monoclinic LaCu11Al (C2/m, monoclinic) was studied in r²SCAN, from the Fermi surface, where its average plasma frequency equals 4.27 eV.